Calculated properties

| Compound | Symmetry | Case | Method | Remark | Result |
|---|---|---|---|---|---|
| GaAl3N4 | Pm, monoclinic | (011) slab, outermost layer GaAlN2, subsurface Al2N2, from the bulk band edges | DFT-HSE06 | - | E_vac − E_CBM 1.68 eV |
| Mg7Se4S3 | R-3, rhombohedral | temperature: 300 | Boltzmann equation in PET-MAD, on a structure that the potential relaxed and DFT didn't | - | relative weight of the four-phonon channel in the scattering of phonons that carry heat, from MLIP-based Boltzmann transport at 300 K 5.9 %; MFP below which phonons contribute 50% of κ_lat at 300 K (ML potential, BTE) 31.5 nm; κL along a at 300 K (MLIP, BTE) 2.95 W/(m·K); bb component of the lattice thermal conductivity tensor at 300 K (BTE with MLIP force constants) 2.95 W/(m·K); κL along c at 300 K (MLIP-BTE) 3.11 W/(m·K) |
| Cu2HgSiS4 | Pmn21 | - | r²SCAN + spin-orbit coupling | The undoped crystal's own electrons and holes change the coefficient by 10 μV/K or more up to 10¹⁸ per cm³ at 600 K and up to 10¹⁹ at 900 K, and the second set's often at heavier doping and lower temperature too. Those values, of which some even have their sign reversed, hang on the gap, and on giving electrons and holes the same relaxation time. r2SCAN usually makes a gap too narrow. HSE06 gives these bands a gap of 1.64 eV | intrinsic Seebeck coefficient at 600 K -445 uV/K; intrinsic Seebeck coefficient at 900 K -307 uV/K |
| LaAlSn | P-6m2, hexagonal | - | PET-OMat-S (machine-learned potential) | - | frequency of the lowest Γ-point optical mode (negative values denote imaginary frequencies) -36.18 cm-1 |
| Sc6Sn2N | Fm-3m, cubic | - | DFT-r2SCAN | - | Sc local moment 0.34 Bohr magnetons; Sn local moment -0.08 Bohr magnetons; N local moment -0.06 Bohr magnetons |
| Mg6Pt5Cu | P2/m, monoclinic | - | DFT-r2SCAN | - | bulk elastic modulus 124 GPa |
| AsTe | I4/mmm, tetragonal | - | DFT-HSE06 | - | calculated band-gap energy 0.00 eV |
| NiTeSe5 | P-1, triclinic | - | r²SCAN+rVV10 | - | largest atomic magnetic moment 1.00 Bohr magnetons; magnetization 0.00 T; Fermi-level spin polarization magnitude 46 % |
| BaHI3O9 | P21/c | - | DFT-r2SCAN | - | mean Bader basin volume V_Bader of Ba 23.8 Å³; mean Bader basin volume V_Bader of H 2.1 Å³; mean Bader basin volume V_Bader of I 16.4 Å³; mean Bader basin volume V_Bader of O 15.6 Å³ |
| Ti2O3F | Pmn21 | - | DFT-HSE06 | - | calculated bandgap Eg for a single spin orientation 4.40 eV |
| NaLi3TiSe4 | P-43m | - | DFT-HSE06 | - | calculated direct gap Eg^dir 3.40 eV; calculated band gap with SOC 3.14 eV |
| C4O4N4Cl2 | P2_1/c, monoclinic | - | r²SCAN+rVV10 | - | hull distance 775 meV per atom; E_coh 4.46 eV/atom; theoretical density 2.07 g/cm^3 |
| Sr2FeInO5 | Cmc2_1, orthorhombic | - | DFT-HSE06 | - | calculated band-gap energy 4.17 eV |
| Ti2Ni | I4/mmm, tetragonal | +1.2% biaxial strain in the (001) plane | EAM (force field) | - | energy relative to the unstrained structure 0.521 meV per atom; average in-plane stress (tensile positive) 0.471 GPa |
| LaBi3Te6 | P2_1/m, monoclinic | - | r²SCAN+rVV10 | - | stiffness coefficient c11 65.3 GPa; stiffness coefficient c12 24.2 GPa; stiffness coefficient c13 21.1 GPa; stiffness coefficient c22 64.6 GPa; stiffness coefficient c23 19.1 GPa; stiffness coefficient c33 44.8 GPa |
| La4Cu6MnS10 | P-1, triclinic | neutral vacant lanthanum site (Va_{La}), site 2i at 0.22 0.43 0.67, La-rich | DFT-r2SCAN | - | ΔEf 7.09 eV |
| CeTeCl | - | (001) slab, about 8 Å thick, with O for the outermost Te | PBEsol+SOC | - | DOS within ~0.2 eV of EF 2.671 states/eV per atom; highest spin magnetic moment among all atomic sites 0.994 Bohr magnetons; largest orbital moment magnitude on any atom 0.940 Bohr magnetons |
| LaYGaAl | Amm2, orthorhombic | - | DFT-r2SCAN | - | number of 4s electrons per gallium atom in filled states 1.1; DOS-weighted average of E − EF over occupied Ga 4s states -6.00 eV; number of 4p electrons per gallium atom in filled states 2.4; DOS-weighted average of E − EF over occupied Ga 4p states -1.62 eV; number of 3p electrons per aluminum atom in filled states 2.3; DOS-weighted average of E − EF over occupied Al 3p states -1.70 eV |
| Sr2Mg2Au | C2/c, monoclinic | - | DFT-r2SCAN | - | stiffness coefficient c46 1.6 GPa |
| Y6C3SeS2 | C2/m, monoclinic | - | DFT-r2SCAN | - | theoretical density 5.073 g/cm^3; average nearest-neighbor distance 2.597 Å; a 6.475 Å; cell parameter along the b axis 11.21 Å; c 6.777 Å; lattice parameter β (conventional cell) 108.6 degrees |
| La3RuTe2 | I4/mmm, tetragonal | - | r²SCAN+rVV10 | - | stiffness coefficient c11 75.6 GPa; stiffness coefficient c12 53.5 GPa; stiffness coefficient c13 27.0 GPa; stiffness coefficient c33 114 GPa; stiffness coefficient c44 23.3 GPa; stiffness coefficient c66 46.3 GPa |
| ZnSiN2 | R3m | - | DFT-PBEsol | - | formation energy per atom -0.62 eV/atom |
| CuGa4AlTe8 | P-42m, tetragonal | - | DFT-r2SCAN | - | frequency of the lowest Γ-point optical mode (negative values denote imaginary frequencies) 46.78 cm-1 |
| LaPt2In2 | P21/m | - | DFT-r2SCAN | - | DOS at the Fermi level 0.38 per eV per atom |